| Formula | Symmetry | Method | Result |
|---|---|---|---|
| rhombohedral BaBiO3 | - | optB88-vdW | unit cell volume (hexagonal axes, 30 atoms) 522.2 Å³ |
| TaRu3 | R-3m | PET-OMAD-S (machine-learned potential) | unit cell volume (hexagonal axes, 36 atoms) 513.8 Å³; volume per atom 14.27 Å³ |